DFT results

RbC8 (space group #191) by DFT-PBE => volume of the unit cell (Z = 1) 125.0 Å³
AlV9Ti6 (space group #221) by DFT-r2SCAN => volume of the unit cell 252.0 Å³, number of formula units Z 1
In2AgTiZr4 (space group #140) by DFT-r2SCAN => unit cell volume (Z = 4) 689.3 Å³
FrEuMo2O8 (space group P-3m1) by r2SCAN+U => cell volume V (12 atoms) 270.0 Å³
PbCdNa2S2Se2 (space group #42) by DFT-PBEsol => conventional cell volume (32 atoms) 931.6 Å³, volume per atom 29.11 Å³
Al2ZnS2Se2 (space group #35) by DFT-PBE => conventional cell volume (14 atoms) 318.7 Å³
zinc-blende GaAs (space group #216) by DFT-PBE => volume of the unit cell (8 atoms) 189.8 Å³, volume per atom 23.73 Å³
TlAlNAs (space group R3m) by PET-OMat-S (machine-learned potential) => unit cell volume (hexagonal axes, 24 atoms) 465.5 Å³
zinc-blende AlP (space group #216) by DFT-PBE => unit cell volume (Z = 4) 166.9 Å³
InGaSe2 (space group Cm) by PBEsol+D3 (remark: doubtful: it relaxed to a cell whose proportions differ from the given one's by over 8%) => cell volume 190.1 Å³, number of formula units Z 2
Li4Cr3Ti3Nb2O16 (space group Cm) by r2SCAN+U => conventional cell volume (56 atoms) 585.2 Å³, volume per atom 10.45 Å³
CaSiF6 (space group #225) by DFT (LDA) => volume of the conventional unit cell (32 atoms) 465.6 Å³